1. SrCuF6 (#2): r2SCAN shifted to the HSE06 gap real part of the refractive index at 589 nm with the electric field 44° off the a axis 2.03, principal refractive index at 589 nm (axis inclined 44° to c) 2.07, principal refractive index at 589 nm (38° from b) 2.19
2. Sr5Ta5O17 (#58): HSE06 theoretical Eg (with SOC) 0.00 eV
3. CdZn3Se4 (#115): r2SCAN+rVV10 EFG Vzz (Cd) -4.63 ×10²¹ V/m², quadrupole asymmetry parameter for cadmium 0.00
4. Zr2IrGa2 (#127): r²SCAN color coordinate L* 74, CIELAB a* (+ red, − green) 0.00, b* coordinate in CIELAB colour space -3, chroma C* 3
5. C12H24Cl2N4NiO18Sr2 (#2): r2SCAN+U+rVV10 Ni local moment 1.70 Bohr magnetons
6. TaRh (#123): PBEsol lowest optical-branch frequency at the BZ center (negative for an imaginary mode) 140.3 cm^-1
7. Mg2Cd2Te3S (Cm): r²SCAN static εr 8.8
8. Zr2Se3S (#31), missing Se atom, site 2a at 0 0.75 0.37: r2SCAN+rVV10 with HSE06 band edges (remark: further charges may be stable) number of unpaired electrons per defect of charge +2 0.00, number of unpaired electrons per defect of charge +1 1
9. orthorhombic bismuth metasilicate (#36), Pb substitutional on Bi, in the growth that favours it most: r2SCAN with HSE06 band edges defect formation energy at the valence band maximum (q = 0) 1.23 eV, defect formation energy at the valence band maximum (q = -1) 2.33 eV
10. La4Ag3Sn (#139): r²SCAN color coordinate L* 75, CIELAB a* (+ red, − green) 8, b* coordinate in CIELAB colour space 4, chroma C* 8
11. PtSnS (P213), (111) surface: r²SCAN (remark: may be polar) surface energy γ 1.09 J/m2
12. Sn5S3SeTe (#160): r²SCAN (remark: doubtful: the gap is so narrow that the bands may be inverted) hole effective mass (harmonic mean over directions) 0.221 m0
13. Mg3TeSe2 (#9), CB electrons: r2SCAN+SOC thermoelectric power at 600 K and a carrier density of 1e+18 cm⁻³ -391 μV K⁻¹, thermoelectric power at 600 K and a carrier density of 1e+19 cm⁻³ -205 μV K⁻¹, thermoelectric power at 600 K and a carrier density of 1e+20 cm⁻³ -106 μV K⁻¹
14. La3B2N4 (#71), (001) face, terminated by La over 2 N: r²SCAN azimuthally averaged tensile surface stress 1.0 N/m
15. Sr2CaMgCl8 (Immm): SCAN+rVV10 theoretical band gap 5.36 eV
16. HfSSe (#156), -0.8% biaxial strain in the (0001) plane: PET-OMat-S+D3(BJ) (machine-learned potential) volume per atom 22.6 Å3/atom